First-principles data

At the r2SCAN meta-GGA level, monoclinic CaMg2Al2N4 (space group Cm) shows an elastic constant C11 of 229 GPa, an elastic constant C12 of 74.8 GPa, an elastic constant C13 of 105 GPa, an elastic constant C22 of 290 GPa, an elastic constant C23 of 72.4 GPa and an elastic constant C33 of 236 GPa.
According to r2SCAN+rVV10, La5TeS4 (space group Immm) has an elastic constant C11 of 131 GPa, an elastic constant C12 of 21.8 GPa, an elastic constant C13 of 86.4 GPa, an elastic constant C22 of 193 GPa, an elastic constant C23 of 21.7 GPa and an elastic constant C33 of 132 GPa.
According to r2SCAN meta-GGA, Y6CoSe5 (space group C2/m) has an elastic constant C11 of 125 GPa, an elastic constant C12 of 35.4 GPa, an elastic constant C13 of 43.9 GPa, an elastic constant C22 of 118 GPa, an elastic constant C23 of 40.9 GPa and an elastic constant C33 of 117 GPa.
At the r2SCAN meta-GGA level, monoclinic BaHf2O5 (space group C2/m) shows an elastic constant C11 of 200 GPa, an elastic constant C12 of 96.0 GPa, an elastic constant C13 of 88.1 GPa, an elastic constant C22 of 308 GPa, an elastic constant C23 of 93.5 GPa and an elastic constant C33 of 162 GPa.
According to r2SCAN meta-GGA, LaPt2In2 (space group I4/mmm) has an elastic constant C11 of 120 GPa, an elastic constant C12 of 99.5 GPa, an elastic constant C13 of 103 GPa, an elastic constant C33 of 150 GPa, an elastic constant C44 of 19.7 GPa and an elastic constant C66 of 23.9 GPa.
According to r2SCAN+rVV10, orthorhombic La2ZrSe5 (space group Pnma) has an elastic constant C44 of 51.9 GPa, an elastic constant C55 of 26.6 GPa and an elastic constant C66 of 45.3 GPa.
At the r2SCAN meta-GGA level, hexagonal LaPt2Zn3 (space group P6/mmm) shows an elastic constant C11 of 172 GPa, an elastic constant C12 of 79.4 GPa, an elastic constant C13 of 102 GPa, an elastic constant C33 of 212 GPa and an elastic constant C44 of 45.6 GPa.
At the r2SCAN meta-GGA level, HfAu4Zn (space group C2/m) shows an elastic constant C11 of 231 GPa, an elastic constant C12 of 138 GPa, an elastic constant C13 of 120 GPa, an elastic constant C22 of 165 GPa, an elastic constant C23 of 129 GPa and an elastic constant C33 of 175 GPa.
At the r2SCAN meta-GGA level, orthorhombic La3Sn7 (space group Cmmm) shows an elastic constant C44 of 33.2 GPa, an elastic constant C55 of 45.3 GPa and an elastic constant C66 of 34.8 GPa.
At the r2SCAN+rVV10 level, TlRe3S4Cl2 (space group P-1) shows an elastic constant C45 of 1.4 GPa, an elastic constant C46 of 0.3 GPa and an elastic constant C56 of -1.2 GPa.
According to r2SCAN+rVV10, rhombohedral CdAlAsSe (space group R3m) has an elastic constant C11 of 105 GPa, an elastic constant C12 of 42.8 GPa, an elastic constant C13 of 40.7 GPa, an elastic constant C33 of 126 GPa, an elastic constant C44 of 23.4 GPa and an elastic constant C14 of -9.0 GPa.
According to PBEsol+U, Cu2V2O7 (space group Fdd2) has an elastic constant C11 of 65.1 GPa, an elastic constant C12 of 59.6 GPa, an elastic constant C13 of 77.2 GPa, an elastic constant C22 of 91.9 GPa, an elastic constant C23 of 74.4 GPa and an elastic constant C33 of 203 GPa.
According to r2SCAN meta-GGA, hexagonal Cu5In (space group P-62m) has an elastic constant C11 of 177 GPa, an elastic constant C12 of 126 GPa, an elastic constant C13 of 95.3 GPa, an elastic constant C33 of 232 GPa and an elastic constant C44 of 40.3 GPa.
According to r2SCAN meta-GGA, orthorhombic BaCu2P4 (space group Fddd) has an elastic constant C11 of 155 GPa, an elastic constant C12 of 42.2 GPa, an elastic constant C13 of 44.6 GPa, an elastic constant C22 of 141 GPa, an elastic constant C23 of 57.7 GPa and an elastic constant C33 of 143 GPa.
According to r2SCAN meta-GGA, walstromite (BaCa2Si3O9) has an elastic constant C44 of 33.7 GPa, an elastic constant C55 of 40.4 GPa, an elastic constant C66 of 48.7 GPa, an elastic constant C14 of 3.1 GPa, an elastic constant C15 of 2.6 GPa and an elastic constant C16 of -4.9 GPa.
According to r2SCAN meta-GGA, orthorhombic Ta3Mo2B6 (space group Cmmm) has an elastic constant C11 of 577 GPa, an elastic constant C12 of 205 GPa, an elastic constant C13 of 180 GPa, an elastic constant C22 of 519 GPa, an elastic constant C23 of 216 GPa and an elastic constant C33 of 529 GPa.
At the r2SCAN+rVV10 level, rhombohedral graphite (C) (space group R-3m) shows an elastic constant C11 of 1104 GPa, an elastic constant C12 of 189 GPa, an elastic constant C13 of -4.6 GPa, an elastic constant C33 of 40.7 GPa, an elastic constant C44 of 5.0 GPa and an elastic constant C14 of 1.6 GPa.
At the r2SCAN+rVV10 level, orthorhombic MgHg2S3 (space group Cmc21) shows an elastic constant C11 of 81.5 GPa, an elastic constant C12 of 52.2 GPa, an elastic constant C13 of 45.4 GPa, an elastic constant C22 of 82.0 GPa, an elastic constant C23 of 46.6 GPa and an elastic constant C33 of 96.1 GPa.
At the r2SCAN meta-GGA level, tetragonal aluminum arsenate (space group I41md) shows an elastic constant C11 of 505 GPa, an elastic constant C12 of -10.5 GPa, an elastic constant C13 of 150 GPa, an elastic constant C33 of 546 GPa, an elastic constant C44 of 168 GPa and an elastic constant C66 of 72.3 GPa.
According to r2SCAN+rVV10, tetragonal Ag2MnInSe4 (space group I-4) has an elastic constant C11 of 62.4 GPa, an elastic constant C12 of 54.7 GPa, an elastic constant C13 of 51.6 GPa, an elastic constant C33 of 57.8 GPa, an elastic constant C44 of 11.0 GPa and an elastic constant C66 of 15.5 GPa.
According to r2SCAN meta-GGA, Ni3PdGe4 (space group Pm) has an elastic constant C44 of 71.8 GPa, an elastic constant C55 of 105 GPa, an elastic constant C66 of 100 GPa, an elastic constant C15 of -1.2 GPa, an elastic constant C25 of -2.8 GPa and an elastic constant C35 of 2.0 GPa.
According to r2SCAN+U, orthorhombic Y2CrO5 (space group Pnma) has an elastic constant C44 of 93.4 GPa, an elastic constant C55 of 61.1 GPa and an elastic constant C66 of 73.2 GPa.
According to r2SCAN meta-GGA, monoclinic Sc6Si2SbSe3 (space group C2/m) has an elastic constant C44 of 68.3 GPa, an elastic constant C55 of 45.1 GPa, an elastic constant C66 of 43.2 GPa, an elastic constant C15 of 9.3 GPa, an elastic constant C25 of -5.4 GPa and an elastic constant C35 of -6.7 GPa.
At the r2SCAN meta-GGA level, MnPd6Cu2 (space group C2/m) shows an elastic constant C46 of -4.0 GPa.